First-principles data

Within HSE06 hybrid DFT, (NH4)2Ni(SO4)2·6H2O [P21/c] is found to have a magnitude of the largest Ni magnetic moment within atomic spheres of 1.74 μ_B. Within HSE06 hybrid DFT, Ba$_2$LaCu$_3$O$_6$ [P4/mmm] is found to have a magnitude of the largest Cu magnetic moment within atomic spheres of 0.68 μ_B. Within HSE06 hybrid DFT, MgNiP2O7 [P21/c] is found to have a magnitude of the largest Ni magnetic moment within atomic spheres of 1.75 μ_B. SrLa$_2$Mn$_2$O$_7$ [I4/mmm] was studied in HSE06 hybrid DFT, where its magnitude of the largest Mn magnetic moment within atomic spheres equals 3.46 μ_B. C$_{10}$H$_{12}$CdCl$_2$CuN$_4$O$_7$ [P-1] was studied in HSE06 hybrid DFT, where its magnitude of the largest Cu magnetic moment within atomic spheres equals 0.74 μ_B. RbFeInCl$_6$ [C2] was studied in HSE06 hybrid DFT, where its magnitude of the largest Fe magnetic moment within atomic spheres equals 3.62 μ_B. Within HSE06 hybrid DFT, La4AsN2Te2 [C2/m] is found to have a magnitude of the largest As magnetic moment within atomic spheres of 0.38 μ_B and a magnitude of the largest Te magnetic moment within atomic spheres of 0.10 μ_B. La$_3$Mn$_4$CmO$_{12}$ [Pm] was studied in HSE06 hybrid DFT, where its largest absolute local magnetic moment on Cm (within atomic spheres) equals 6.44 μ_B and its magnitude of the largest Mn magnetic moment within atomic spheres equals 3.38 μ_B. NaZnVCl$_6$ [P-31c] was studied in HSE06 hybrid DFT, where its magnitude of the largest V magnetic moment within atomic spheres equals 1.76 μ_B. Within HSE06 hybrid DFT, CuPdP2O7 [C2] is found to have a magnitude of the largest Cu magnetic moment within atomic spheres of 0.80 μ_B. Within HSE06 hybrid DFT, TiNb3S6 [P6322] is found to have a magnitude of the largest Ti magnetic moment within atomic spheres of 0.81 μ_B. Within HSE06 hybrid DFT, C$_{10}$H$_6$Cl$_4$CuF$_2$N$_2$ [P-1] is found to have a magnitude of the largest Cu magnetic moment within atomic spheres of 0.69 μ_B. NiMnF$_6$ [R-3] was studied in HSE06 hybrid DFT, where its magnitude of the largest Mn magnetic moment within atomic spheres equals 2.58 μ_B and its magnitude of the largest Ni magnetic moment within atomic spheres equals 1.76 μ_B. Within HSE06 hybrid DFT, ammineite (Cu(NH$_3$)$_2$Cl$_2$) is found to have a magnitude of the largest Cu magnetic moment within atomic spheres of 0.69 μ_B. Within HSE06 hybrid DFT, Mn$_2$FeCr$_3$O$_8$ [R-3m] is found to have a magnitude of the largest Mn magnetic moment within atomic spheres of 4.02 μ_B, a magnitude of the largest Fe magnetic moment within atomic spheres of 4.02 μ_B and a magnitude of the largest Cr magnetic moment within atomic spheres of 2.48 μ_B. Within HSE06 hybrid DFT, RbZnTiCl$_6$ [C2] is found to have a magnitude of the largest Ti magnetic moment within atomic spheres of 0.83 μ_B.